Simulation summary

* SnInS2Br in P21/m: rev-vdW-DF2 enthalpy of formation -0.7 eV per atom
* Eu(H2SO4)2(HSO4)2 in P-1: r2SCAN+rVV10 enthalpy of formation -1.5 eV per atom
* CsAg5Cl8 in P-1: r2SCAN+rVV10 enthalpy of formation -0.9 eV per atom
* SrAuSnF7 in Ima2: DFT (r2SCAN) enthalpy of formation -2.8 eV per atom
* BaMg6Si2 in P4/mmm: DFT (r2SCAN) enthalpy of formation -0.2 eV per atom
* ordered YSn0.75Si1.25 in C2: DFT (LDA) (remark: doubtful: it includes the strain energy of another functional's geometry) enthalpy of formation -0.4 eV per atom
* CoGe in Pnma, NSP calculation: DFT (r2SCAN) enthalpy of formation 0.0 eV per atom
* Cs2Cu2ZrS4 in C222: r2SCAN+rVV10 enthalpy of formation -1.3 eV per atom
* CaI2 in P-3m1: revPBE+D3 enthalpy of formation -1.7 eV per atom [measured: formation enthalpy -533 kJ/mol (298 K)]
* Cd7S2Te5 in R3m: DFT (r2SCAN) enthalpy of formation -0.6 eV per atom
* Cd2CoSn in P63/mmc: DFT (r2SCAN) enthalpy of formation 0.2 eV per atom
* RbInS2 in C2/c: DFT (LDA) enthalpy of formation -1.0 eV per atom
* Ti5TaSn2 in P-4m2: DFT (r2SCAN) enthalpy of formation -0.3 eV per atom
* Y2Ag2SiGe in P-6m2, 1 + 1 superlattice: r2SCAN+SOC enthalpy of formation -0.6 eV per atom
* KSr2Si4O10F in P21/c: DFT (r2SCAN) enthalpy of formation -3.2 eV per atom
* PtAg3HgCu3 in Pmmm: r2SCAN+SOC (remark: doubtful: it includes the strain energy of another functional's geometry) enthalpy of formation 0.1 eV per atom